{"compound": "CsLuMgSe3", "space_group": "Cmcm", "method": "r2SCAN+rVV10", "electron effective mass [m_e]": 0.51}
{"compound": "Zr3Fe3BeSi2", "space_group": "P-62m", "method": "DFT-r2SCAN", "bulk modulus [GPa]": 138}
{"compound": "Zn2Si2AsP3", "space_group": "C2", "method": "r2SCAN+SOC", "undoped carriers of each sign (900 K) [per cm³]": 8.6e+15}
{"compound": "Ba2Hf3O8", "space_group": "C2/m", "system": "O vacancy, site 8j at 0.09 0.22 0.89", "method": "r2SCAN with HSE06 band edges", "transition level above valence band (+2/+1) [eV]": 3.37, "transition level below conduction band (+2/+1) [eV]": 2.33, "transition level above valence band (+1/0) [eV]": 4.43, "transition level below conduction band (+1/0) [eV]": 1.28, "transition level above valence band (0/-1) [eV]": 5.42, "transition level below conduction band (0/-1) [eV]": 0.29}
{"compound": "GaCu2BiSe4", "space_group": "I-42m", "method": "r2SCAN+rVV10", "electron effective mass [m_e]": 0.57}
{"compound": "TaAu3Zn2", "space_group": "P4/mmm", "method": "DFT-r2SCAN", "states at Fermi level with spin-orbit coupling [per eV per atom]": 0.34}
{"compound": "C7H2Cl3N", "space_group": "P2_1/c", "method": "r2SCAN+rVV10", "electron mass (at 25° from a) [m_e]": 3.0, "electron mass (at 9° from [101]) [m_e]": 10, "electron mass (along b) [m_e]": 18}
{"compound": "Hf3Zn2In", "system": "(101) film, about 12 Å thick ({301} on the underlying tetragonal axes), with Ag for the outermost Zn", "method": "HSEsol", "calculated band gap [eV]": 0.00}
{"compound": "MgSHI", "space_group": "P6_3mc", "method": "r2SCAN+SOC", "valence spin splitting [meV]": 0.00, "conduction spin splitting [meV]": 0.00, "conduction spin splitting coefficient α [eV Å]": 0.13}
{"compound": "CsZn4P3", "space_group": "P4/mmm", "method": "DFT-r2SCAN", "distance to the next valence band [eV]": 0.00}
{"compound": "Gd2S3-type Y2O3", "space_group": "Pnma", "system": "+0.8% biaxial strain in the (001) plane", "method": "DFT-r2SCAN", "remark": "doubtful", "hole mass (harmonic mean over directions) [m_e]": 1.344}
{"compound": "SnPd2Sr2", "space_group": "C2/c", "method": "DFT-r2SCAN", "resistivity times mean free path along worst axis [×10⁻¹⁶ Ω m²]": 31.0}
{"compound": "In4Au2Ca", "space_group": "Cmmm", "method": "DFT-r2SCAN", "plasma frequency [eV]": 5.88, "rms Fermi velocity [×10⁵ m/s]": 10.4, "resistivity times mean free path [×10⁻¹⁶ Ω m²]": 15.6, "lowest plasma frequency [eV]": 4.05, "highest plasma frequency [eV]": 6.90, "resistivity times mean free path along best axis [×10⁻¹⁶ Ω m²]": 12.0}
{"compound": "TiMgDy2O6", "space_group": "Pm", "method": "DFT-r2SCAN", "volume [Å³/atom]": 12.8}
{"compound": "brownmillerite-type dicalcium aluminate", "system": "point defect V(Ca), in the growth that favours it most", "method": "r2SCAN with HSE06 band edges", "remark": "further charges may be stable", "formation energy with Fermi level in mid gap [eV]": 0.36}
{"compound": "Tl2MnTe2", "space_group": "R-3m", "method": "HSE06+D3", "density [g/cm³]": 8.12, "energy above competing phases [meV/atom]": 56}